Simulation summary

Q: What does rev-vdW-DF2 give for niobium disulfide (space group C2/m, No. 12)?
A: The cell volume (6 atoms) is 113.6 Å³ and the volume per atom is 18.94 Å³.

Q: What does r2SCAN+rVV10 give for La$_{2}$SbF$_{3}$ (space group P-3m1, No. 164)?
A: The unit cell volume is 115.0 Å³ and the number of atoms in the cell is 6.

Q: What does DFT (PBEsol) give for PdBaAs (space group P-6m2, No. 187)?
A: The unit-cell volume is 75.77 Å³ and the number of formula units Z is 1.

Task: estimate the SevenNet-0 (machine-learned potential) result for FePtAl2 (space group P4/mmm).
Answer: volume of the unit cell 51.90 Å³ and number of formula units Z 1

Q: What does r2SCAN+rVV10 give for Y$_{5}$GeTe$_{5}$ (space group C2/m, No. 12)?
A: The unit cell volume is 674.5 Å³ and the number of formula units Z is 2.

Task: estimate the DFT (r2SCAN) result for Na2NpF6 (space group Immm).
Answer: volume of the conventional unit cell (18 atoms) 245.7 Å³

Task: estimate the DFT (r2SCAN) result for Hf$_{2}$Zr$_{4}$TiVN$_{4}$ (space group Imm2, No. 44).
Answer: volume of the conventional unit cell (Z = 2) 353.4 Å³

Q: What does DFT (r2SCAN) give for Sc$_{3}$MgCo (space group P2$_{1}$/m, No. 11)?
A: The unit-cell volume is 215.8 Å³ and the number of atoms in the cell is 10.

Task: estimate the DFT (PBE) result for Nb$_{3}$Sb (space group Pm-3n, No. 223).
Answer: unit cell volume (8 atoms) 147.6 Å³ and volume per atom 18.45 Å³

Task: estimate the DFT (PBE) result for tetragonal Fe₂TbH₂ (space group I4̄, No. 82).
Answer: unit cell volume (20 atoms) 220.8 Å³

Task: estimate the r2SCAN+rVV10 result for Ca3BiS3Br3 (space group R-3m).
Answer: volume of the unit cell (hexagonal axes) 1654 Å³ and number of formula units Z 6

Q: What does r2SCAN+rVV10 give for La3SbSe6 (space group Cmc21)?
A: The unit cell volume is 1210 Å³ and the number of atoms in the cell is 40.

Task: estimate the MACE-MPA-0 (machine-learned potential) result for YAgO2 (space group P63/mmc).
Answer: volume of the conventional unit cell 137.5 Å³ and number of formula units Z 2

Q: What does GFN1-xTB (tight binding) give for GaAlAs2 (space group P3m1)?
A: The cell volume is 91.24 Å³ and the number of formula units Z is 1.

Task: estimate the SevenNet-0 (machine-learned potential) result for In$_{4}$Bi$_{3}$SbO$_{8}$ (space group R-3m, No. 166).
Answer: cell volume (hexagonal axes, Z = 3) 827.0 Å³ and volume per atom 17.23 Å³

Q: What does r2SCAN+U+rVV10 give for RuIrO$_{5}$ (space group P2$_{1}$/c, No. 14)?
A: The volume of the unit cell is 294.6 Å³, the number of atoms in the cell is 28 and the volume per atom is 10.52 Å³.

Q: What does hybrid DFT (HSE06) give for Nb3Al2Mo4 (space group P-3m1)?
A: The cell volume V is 145.8 Å³ and the number of atoms in the cell is 9.

Task: estimate the DFT (r2SCAN) result for Sc$_{2}$Ti$_{3}$C$_{4}$ (space group C2/m, No. 12).
Answer: cell volume 222.1 Å³ and number of formula units Z 2

Q: What does DFT (r2SCAN) give for Ba$_{2}$RhZn$_{6}$ (space group P-3m1, No. 164)?
A: The unit cell volume (9 atoms) is 210.2 Å³ and the volume per atom is 23.35 Å³.

Task: estimate the DFT (PBEsol) result for AlSn (space group P3m1, No. 156).
Answer: volume of the unit cell (4 atoms) 87.58 Å³ and volume per atom 21.89 Å³

Task: estimate the r2SCAN+U result for LiMnVO$_{4}$ (space group Cmcm, No. 63).
Answer: volume of the unit cell (28 atoms) 316.4 Å³

Task: estimate the hybrid DFT (HSE06) result for CsInTe$_{2}$ (space group I4/mcm, No. 140).
Answer: conventional cell volume (Z = 4) 654.6 Å³

Task: estimate the DFT (r2SCAN) result for Ti$_{2}$OsIr$_{2}$Ge$_{2}$ (space group R3m, No. 160).
Answer: unit cell volume (hexagonal axes) 324.2 Å³, number of atoms in the cell 21 and volume per atom 15.44 Å³

Task: estimate the r2SCAN+rVV10 result for Rb$_{2}$VRh$_{3}$As$_{4}$ (space group Cmme, No. 67).
Answer: cell volume V 905.6 Å³, number of atoms in the cell 40 and volume per atom 22.64 Å³

Q: What does DFT (r2SCAN) give for MgGa2Si2O8 (space group Cmce)?
A: The unit cell volume (52 atoms) is 507.0 Å³.

Task: estimate the PET-MAD-S 1.6 (machine-learned potential) result for Ca$_{3}$Au$_{2}$ (space group P-3m1, No. 164).
Answer: volume of the unit cell 139.6 Å³ and number of formula units Z 1

Q: What does SevenNet-0 (machine-learned potential) give for orthorhombic WCdSr₂O₆ (space group Imm2, No. 44)?
A: The unit cell volume (Z = 2) is 294.2 Å³.

Task: estimate the hybrid DFT (HSE06) result for LuAlH$_{4}$F$_{2}$ (space group I4/mmm, No. 139).
Answer: cell volume (16 atoms) 223.3 Å³ and volume per atom 13.95 Å³

Q: What does PET-OMAD-S+D3(BJ) (machine-learned potential) give for Al3InP2As2 (space group P1)?
A: The unit-cell volume is 354.5 Å³ and the number of formula units Z is 2.

Q: What does DFT (r2SCAN) give for tungsten disilicide (space group Fddd, No. 70)?
A: The cell volume V (72 atoms) is 964.1 Å³.

Q: What does BEEF-vdW give for yttrium gallium garnet (Y$_{3}$Ga$_{5}$O$_{12}$)?
A: The unit-cell volume (160 atoms) is 1934 Å³ and the volume per atom is 12.09 Å³.

Q: What does DFT (r2SCAN) give for Nb$_{2}$FeP (space group P2$_{1}$/m, No. 11)?
A: The conventional cell volume (Z = 2) is 117.8 Å³ and the volume per atom is 14.73 Å³.